Calculated properties

CsKMn2F8 in P4/n was studied in PBE+U, where its unit-cell volume equals 392.6 Å³ and its number of formula units Z equals 2.
TaN in I41md was studied in DFT-PBE, where its volume of the unit cell (Z = 4) equals 86.45 Å³.
PbMn2N3 in Cmcm was studied in DFT-PBEsol, where its unit cell volume (Z = 4) equals 321.3 Å³ and its volume per atom equals 13.39 Å³.
Within DFT (r2SCAN), Sr2HgO3 in R-3m is found to have a unit cell volume (hexagonal axes, 18 atoms) of 344.0 Å³.
TlScIn2F6 in R-3 was studied in DFT (r2SCAN), where its unit cell volume (hexagonal axes, Z = 3) equals 561.6 Å³ and its volume per atom equals 18.72 Å³.
Mn3Fe3PdNi in Cmcm was studied in MACE-MPA-0 (machine-learned potential), where its unit cell volume (Z = 4) equals 408.0 Å³.
CdMgS2 in I-42d was studied in SCAN+rVV10, where its conventional cell volume equals 377.5 Å³ and its number of atoms in the cell equals 16.
IrSbTe in Pmn2_1 was studied in DFT (r2SCAN), where its unit cell volume (6 atoms) equals 139.4 Å³.